r2SCAN+U+rVV10 predicts that CrVO₂Br₂ (Pmm2) has a principal EFG component Vzz at the Cr site of -4.37 ×10²¹ V/m², a ηQ(Cr) of 0.12, a magnitude of e²qQ/h at the Cr site of 15.8 MHz, a position of the highest-frequency peak in the chromium NQR spectrum of 7.94 MHz, a principal EFG component Vzz at the V site of -6.03 ×10²¹ V/m² and a ηQ(V) of 0.53.
DFT-r2SCAN predicts that Cs₃BiF₆ (P2₁/c) has a principal EFG component Vzz at the Bi site of 2.89 ×10²¹ V/m², a ηQ(Bi) of 0.34, a magnitude of e²qQ/h at the Bi site of 29.5 MHz and a position of the highest-frequency peak in the bismuth NQR spectrum of 4.87 MHz.
DFT-r2SCAN predicts that CeNi₂B₂C (I4/mmm) has a principal EFG component Vzz at the Ni site of 2.82 ×10²¹ V/m², a ηQ(Ni) of 0.00, a magnitude of e²qQ/h at the Ni site of 11.1 MHz, a position of the highest-frequency peak in the nickel NQR spectrum of 5.53 MHz, a principal EFG component Vzz at the B site of -1.11 ×10²¹ V/m² and a ηQ(B) of 0.00.
DFT-r2SCAN predicts that K₂LiPt₂O₆ (C2/m) has a principal EFG component Vzz at the K site of -4.66 ×10²¹ V/m², a ηQ(K) of 0.20, a magnitude of e²qQ/h at the K site of 6.79 MHz, a position of the highest-frequency peak in the potassium NQR spectrum of 3.42 MHz, a principal EFG component Vzz at the Li site of 0.07 ×10²¹ V/m² and a ηQ(Li) of 0.89.
DFT-r2SCAN gives Sr₃AgAl₃Ge₂ (P6̄2m) a principal EFG component Vzz at the Al site of -1.35 ×10²¹ V/m², a ηQ(Al) of 0.07, a magnitude of e²qQ/h at the Al site of 4.80 MHz, a position of the highest-frequency peak in the aluminum NQR spectrum of 1.44 MHz, a principal EFG component Vzz at the Ge site of -16.7 ×10²¹ V/m² and a ηQ(Ge) of 0.00.
DFT-r2SCAN predicts that Ti₄CrBi₂ (I4/mcm) has a principal EFG component Vzz at the Ti site of 1.79 ×10²¹ V/m², a ηQ(Ti) of 0.29, a magnitude of e²qQ/h at the Ti site of 10.7 MHz, a position of the highest-frequency peak in the titanium NQR spectrum of 2.27 MHz, a principal EFG component Vzz at the Cr site of -2.44 ×10²¹ V/m² and a ηQ(Cr) of 0.00.
DFT-r2SCAN gives BaMgPdSn₂ (I4̄m2) a principal EFG component Vzz at the Ba site of 2.16 ×10²¹ V/m², a ηQ(Ba) of 0.00, a magnitude of e²qQ/h at the Ba site of 12.3 MHz, a position of the highest-frequency peak in the barium NQR spectrum of 6.17 MHz, a principal EFG component Vzz at the Mg site of -0.30 ×10²¹ V/m² and a ηQ(Mg) of 0.00.
DFT-r2SCAN predicts that Ba2SrUO6 (P21/c) has a principal EFG component Vzz at the Ba site of -8.33 ×10²¹ V/m², a ηQ(Ba) of 0.09, a magnitude of e²qQ/h at the Ba site of 47.5 MHz, a position of the highest-frequency peak in the barium NQR spectrum of 23.8 MHz, a principal EFG component Vzz at the Sr site of 1.69 ×10²¹ V/m² and a ηQ(Sr) of 0.28.
r2SCAN+rVV10 gives BaRhBiAs (P4/nmm) a principal EFG component Vzz at the Ba site of -6.54 ×10²¹ V/m², a ηQ(Ba) of 0.00, a magnitude of e²qQ/h at the Ba site of 37.3 MHz, a position of the highest-frequency peak in the barium NQR spectrum of 18.7 MHz, a principal EFG component Vzz at the Rh site of -0.77 ×10²¹ V/m² and a ηQ(Rh) of 0.00.
DFT-r2SCAN gives Ag₂ZnIn₂ (C2/c) a principal EFG component Vzz at the In site of 4.87 ×10²¹ V/m², a ηQ(In) of 0.39, a magnitude of e²qQ/h at the In site of 90.9 MHz and a position of the highest-frequency peak in the indium NQR spectrum of 15.0 MHz.
DFT-r2SCAN predicts that Sr₂Pd₃Sn₄Bi (P4̄m2) has a principal EFG component Vzz at the Sr site of 3.26 ×10²¹ V/m², a ηQ(Sr) of 0.62, a magnitude of e²qQ/h at the Sr site of 24.1 MHz, a position of the highest-frequency peak in the strontium NQR spectrum of 3.88 MHz, a principal EFG component Vzz at the Bi site of -33.1 ×10²¹ V/m² and a ηQ(Bi) of 0.00.
DFT-r2SCAN predicts that Mg₂Ni₂AgZn₅ (P4/mbm) has a principal EFG component Vzz at the Mg site of -2.31 ×10²¹ V/m², a ηQ(Mg) of 0.32, a magnitude of e²qQ/h at the Mg site of 11.1 MHz, a position of the highest-frequency peak in the magnesium NQR spectrum of 3.27 MHz, a principal EFG component Vzz at the Ni site of -1.08 ×10²¹ V/m² and a ηQ(Ni) of 0.56.
DFT-r2SCAN predicts that La₂Rh₃InAs₄ (P4̄m2) has a principal EFG component Vzz at the La site of -1.38 ×10²¹ V/m², a ηQ(La) of 0.06, a magnitude of e²qQ/h at the La site of 6.87 MHz, a position of the highest-frequency peak in the lanthanum NQR spectrum of 1.47 MHz, a principal EFG component Vzz at the In site of -3.35 ×10²¹ V/m² and a ηQ(In) of 0.00.
r2SCAN+rVV10 gives NaCdPSe₄ (I4̄) a principal EFG component Vzz at the Na site of 0.67 ×10²¹ V/m², a ηQ(Na) of 0.00, a magnitude of e²qQ/h at the Na site of 1.70 MHz, a position of the highest-frequency peak in the sodium NQR spectrum of 0.848 MHz, a principal EFG component Vzz at the Cd site of 3.99 ×10²¹ V/m² and a ηQ(Cd) of 0.00.
DFT-r2SCAN predicts that Sc₄Ru₂CuAl (R3̄m) has a principal EFG component Vzz at the Cu site of 0.50 ×10²¹ V/m², a ηQ(Cu) of 0.00, a magnitude of e²qQ/h at the Cu site of 2.64 MHz, a position of the highest-frequency peak in the copper NQR spectrum of 1.32 MHz, a principal EFG component Vzz at the Al site of -0.21 ×10²¹ V/m² and a ηQ(Al) of 0.00.
r2SCAN+rVV10 predicts that Ba₂Zn₂Bi₃ (Cmcm) has a principal EFG component Vzz at the Zn site of -4.12 ×10²¹ V/m², a ηQ(Zn) of 0.90, a magnitude of e²qQ/h at the Zn site of 12.2 MHz and a position of the highest-frequency peak in the zinc NQR spectrum of 3.27 MHz.
DFT-r2SCAN predicts that PbBeSi₂O₆ (C2/c) has a principal EFG component Vzz at the Si site of -2.51 ×10²¹ V/m² and a ηQ(Si) of 0.56.
DFT-r2SCAN predicts that TiNbSi (P6̄2m) has a principal EFG component Vzz at the Ti site of -1.74 ×10²¹ V/m², a ηQ(Ti) of 0.34, a magnitude of e²qQ/h at the Ti site of 10.4 MHz, a position of the highest-frequency peak in the titanium NQR spectrum of 2.20 MHz, a principal EFG component Vzz at the Nb site of 2.95 ×10²¹ V/m² and a ηQ(Nb) of 0.82.
DFT-r2SCAN gives MgRhZn2 (I4/mmm) a principal EFG component Vzz at the Zn site of -3.88 ×10²¹ V/m², a ηQ(Zn) of 0.00, a magnitude of e²qQ/h at the Zn site of 11.5 MHz and a position of the highest-frequency peak in the zinc NQR spectrum of 3.44 MHz.
DFT-r2SCAN predicts that Ce₆Mg₂₃As (Fm3̄m) has a principal EFG component Vzz at the As site of 0.00 ×10²¹ V/m².
DFT-r2SCAN gives Ti₃CrPd₁₂ (P4/mmm) a principal EFG component Vzz at the Cr site of -1.28 ×10²¹ V/m², a ηQ(Cr) of 0.00, a magnitude of e²qQ/h at the Cr site of 4.66 MHz and a position of the highest-frequency peak in the chromium NQR spectrum of 2.33 MHz.
DFT-r2SCAN predicts that Ca2ScF7 (P21/c) has a principal EFG component Vzz at the Sc site of -2.05 ×10²¹ V/m², a ηQ(Sc) of 0.14, a magnitude of e²qQ/h at the Sc site of 10.9 MHz and a position of the highest-frequency peak in the scandium NQR spectrum of 2.33 MHz.
r2SCAN+rVV10 gives ordered Cs₀.₆₂₅K₀.₃₇₅Cl (R3̄m) a principal EFG component Vzz at the K site of 0.57 ×10²¹ V/m², a ηQ(K) of 0.98, a magnitude of e²qQ/h at the K site of 0.829 MHz and a position of the highest-frequency peak in the potassium NQR spectrum of 0.476 MHz.
DFT-r2SCAN gives Y₈CTe₄S₃ (R3̄m) a principal EFG component Vzz at the C site of -0.02 ×10²¹ V/m², a principal EFG component Vzz at the S site of -1.14 ×10²¹ V/m², a ηQ(S) of 0.59, a magnitude of e²qQ/h at the S site of 1.91 MHz and a position of the highest-frequency peak in the sulfur NQR spectrum of 1.01 MHz.
DFT-r2SCAN predicts that Mn₃CoAs₄ (P2/m) has a principal EFG component Vzz at the Co site of -1.26 ×10²¹ V/m², a ηQ(Co) of 0.71, a magnitude of e²qQ/h at the Co site of 12.7 MHz and a position of the highest-frequency peak in the cobalt NQR spectrum of 2.59 MHz.
DFT-r2SCAN predicts that Mn₂Fe₂Co₂GaAl (P4̄m2) has a principal EFG component Vzz at the Ga site of 0.23 ×10²¹ V/m², a ηQ(Ga) of 0.00, a magnitude of e²qQ/h at the Ga site of 0.957 MHz, a position of the highest-frequency peak in the gallium NQR spectrum of 0.479 MHz, a principal EFG component Vzz at the Al site of -0.07 ×10²¹ V/m² and a ηQ(Al) of 0.00.
DFT-r2SCAN gives Sm₂ThS₅ (Pnma) a principal EFG component Vzz at the Th site of 15.8 ×10²¹ V/m², a ηQ(Th) of 0.26, a magnitude of e²qQ/h at the Th site of 1189 MHz and a position of the highest-frequency peak in the thorium NQR spectrum of 352 MHz.
r2SCAN+rVV10 predicts that Cs₂PoO₃ (P3̄) has a principal EFG component Vzz at the Po site of -63.4 ×10²¹ V/m², a ηQ(Po) of 0.00, a principal EFG component Vzz at the O site of 11.3 ×10²¹ V/m², a ηQ(O) of 0.11, a magnitude of e²qQ/h at the O site of 6.97 MHz and a position of the highest-frequency peak in the oxygen NQR spectrum of 2.09 MHz.
r2SCAN+rVV10 predicts that Tl₂PbThSe₄ (P2/m) has a principal EFG component Vzz at the Pb site of 7.06 ×10²¹ V/m², a ηQ(Pb) of 0.13, a principal EFG component Vzz at the Th site of 13.6 ×10²¹ V/m², a ηQ(Th) of 0.84, a magnitude of e²qQ/h at the Th site of 1019 MHz and a position of the highest-frequency peak in the thorium NQR spectrum of 277 MHz.
DFT-r2SCAN predicts that La₃CoPd (P2₁/c) has a principal EFG component Vzz at the Co site of 7.41 ×10²¹ V/m², a ηQ(Co) of 0.93, a magnitude of e²qQ/h at the Co site of 75.3 MHz, a position of the highest-frequency peak in the cobalt NQR spectrum of 14.6 MHz, a principal EFG component Vzz at the Pd site of -10.5 ×10²¹ V/m² and a ηQ(Pd) of 0.94.
DFT-r2SCAN predicts that La₆RhIn₃ (Pnnm) has a principal EFG component Vzz at the Rh site of -16.4 ×10²¹ V/m² and a ηQ(Rh) of 0.69.
DFT-r2SCAN predicts that Pd₂ZnIn₂ (P3̄m1) has a principal EFG component Vzz at the Pd site of -1.87 ×10²¹ V/m², a ηQ(Pd) of 0.00, a magnitude of e²qQ/h at the Pd site of 29.9 MHz, a position of the highest-frequency peak in the palladium NQR spectrum of 8.96 MHz, a principal EFG component Vzz at the Zn site of 6.81 ×10²¹ V/m² and a ηQ(Zn) of 0.00.